Simulation summary

## orthorhombic GaAlPSb (space group Pmc21)
LDA results
unit cell volume: 189.3 Å³
number of atoms in the cell: 8
volume per atom: 23.67 Å³

## tetragonal ScK2H5 (space group P4/mmm)
vdW-DF3-opt1 results
unit cell volume (Z = 1): 149.4 Å³

## GaAl3Sb4 (space group P-43m)
r2SCAN+rVV10 results
volume of the conventional unit cell: 232.2 Å³
number of formula units Z: 1

## tetragonal Ga2CuPd4Mn (space group P4/mmm)
PBEsol results
cell volume V: 110.8 Å³
number of formula units Z: 1